compound	symmetry	theory	result
Ag2AlSbS4	P1	DFT-r2SCAN	effective mass m_n* for electrons 20° away from [1−10] 0.49 m_e; effective mass m_n* for electrons 12° away from [110] 0.76 m_e; electron effective mass along a direction 5° from the reciprocal axis c* 4.7 m_e
Rb2LiBP2	C2/m	r²SCAN+rVV10	electron m* at 9° relative to the a axis 0.41 m_e; electron effective mass along a direction 9° from the reciprocal axis c* 0.89 m_e; electron effective mass along b 1.3 m_e
RbLiOsCl6	P312	r²SCAN+rVV10	effective mass of electrons in the (001) plane 7.2 m_e; electron effective mass m_e* along the c direction 20 m_e
NbSbF10	P-1	r²SCAN+rVV10	electron m* at 2° relative to the a axis 13 m_e
Ag3(PF6)Cl2	C2/m	DFT-r2SCAN	electron effective mass along a direction 35° from the reciprocal axis c* 0.46 m_e; electron effective mass along b 0.57 m_e; effective mass m_n* for electrons 17° away from [10−1] 0.63 m_e
Tl2Cr2TeSe6	C2/m	r²SCAN+rVV10	electron effective mass in a direction tilted 13 degrees from the c axis 0.34 m_e; m_e* at 13° from the (100) plane normal 0.52 m_e; electron effective mass along b 0.59 m_e
Nd3CuGeSe7	P63	r²SCAN+rVV10	effective mass of electrons in the (001) plane 0.85 m_e; electron effective mass m_e* along the c direction 0.44 m_e
TlPmMo2O8	P4/nnc	DFT-r2SCAN	effective mass of electrons in the (001) plane 1.5 m_e; electron effective mass m_e* along the c direction 1.6 m_e
Cs5TaS4Br2	Amm2	r²SCAN+rVV10	electron effective mass m_e* along the c direction 0.85 m_e; electron effective mass along b 2.4 m_e; a-axis electron effective mass 4.6 m_e
Ba4Nb2TeO12	R3m	DFT-r2SCAN	effective mass of electrons in the (001) plane 1.1 m_e; electron effective mass m_e* along the c direction 20 m_e
Fr3YF7	Cm	DFT-r2SCAN	electron m* at 14° relative to the a axis 4.0 m_e; electron effective mass along b 5.0 m_e; electron effective mass along a direction 14° from the reciprocal axis c* 12 m_e
KAg2SbS3	P-1	DFT-r2SCAN	electron effective mass along a direction 14° from the reciprocal axis c* 0.86 m_e; effective mass m_n* for electrons 16° away from [110] 2.5 m_e; effective mass m_n* for electrons 9° away from [1−10] 7.3 m_e
C20H13BrO2S	P-1	r²SCAN+rVV10	effective mass m_n* for electrons 16° away from [11−1] 3.6 m_e; effective mass m_n* for electrons 10° away from [1−10] 7.7 m_e; effective mass m_n* for electrons 14° away from [101] 11 m_e
NaInP2S7	C2	DFT-r2SCAN	electron effective mass along b 0.71 m_e; a-axis electron effective mass 3.3 m_e; m_e* (⊥ ab) 13 m_e
C10H19N2O5P	P-1	r²SCAN+rVV10	effective mass m_n* for electrons 17° away from [10−1] 30 m_e; m_e* at 17° from the (100) plane normal 38 m_e
Pb2VO(SeO3)3	P2_1/c	r²SCAN+U	electron m* at 17° relative to the a axis 7.2 m_e; electron effective mass along a direction 17° from the reciprocal axis c* 10 m_e; electron effective mass along b 42 m_e
2H-AgInO2	-	DFT-r2SCAN	effective mass of electrons in the (001) plane 0.37 m_e; electron effective mass m_e* along the c direction 0.27 m_e
Rb2Cr2GeSe6	C2/m	r²SCAN+rVV10	electron effective mass along b 1.0 m_e; electron m* at 2° relative to the a axis 1.1 m_e; electron effective mass along a direction 2° from the reciprocal axis c* 11 m_e
Li4InTcO6	C2	DFT-r2SCAN	m_e* at 3° from the (100) plane normal 3.6 m_e; electron effective mass along b 5.9 m_e; electron effective mass in a direction tilted 3 degrees from the c axis 9.2 m_e
PbCoPaO5	C2/c	r²SCAN+U	electron effective mass in a direction tilted 2 degrees from the c axis 16 m_e
PbTeO3	P41	DFT-r2SCAN	effective mass of electrons in the (001) plane 0.80 m_e; electron effective mass m_e* along the c direction 1.1 m_e
Sr2PAt	R-3m	r²SCAN+rVV10	effective mass of electrons in the (001) plane 0.43 m_e; electron effective mass m_e* along the c direction 0.50 m_e
NaTlPb2Cl8	P2/m	r²SCAN+rVV10	effective mass m_n* for electrons 15° away from [101] 1.2 m_e; effective mass m_n* for electrons 18° away from [10−1] 1.6 m_e; electron effective mass along b 4.8 m_e
CuAs4S3Cl	Pbcm	r²SCAN+rVV10	a-axis electron effective mass 0.54 m_e; electron effective mass m_e* along the c direction 0.89 m_e; electron effective mass along b 1.8 m_e
Sr2ZnCoO2Se2	P3m1	DFT-r2SCAN	effective mass of electrons in the (001) plane 3.9 m_e
CaPuGe2O7	C2	DFT-r2SCAN	electron effective mass in a direction tilted 23 degrees from the c axis 31 m_e; electron effective mass along b 47 m_e
Ga5As3S3	Pmm2	DFT-r2SCAN	a-axis electron effective mass 0.14 m_e; electron effective mass m_e* along the c direction 0.19 m_e; electron effective mass along b 0.21 m_e
PbAcO2I	P21/m	r²SCAN+rVV10	effective mass m_n* for electrons 10° away from [101] 0.37 m_e; conduction-band effective mass normal to that direction 0.76 m_e
KMn(CN)3	P2_1/c	DFT-r2SCAN	electron effective mass along a direction 8° from the reciprocal axis c* 1.5 m_e; electron effective mass along b 2.1 m_e; electron m* at 8° relative to the a axis 2.8 m_e
Bi3HfNbO9	P21	DFT-r2SCAN	electron effective mass along b 0.55 m_e; electron m* at 4° relative to the a axis 0.68 m_e; electron effective mass along a direction 4° from the reciprocal axis c* 2.8 m_e
Rb2Ce2US6	C2/m	r²SCAN+rVV10	a-axis electron effective mass 8.8 m_e; electron effective mass along b 10 m_e
CaTeO4	P2/c	DFT-r2SCAN	m_e* (⊥ ab) 0.53 m_e; electron effective mass along b 0.53 m_e; a-axis electron effective mass 0.66 m_e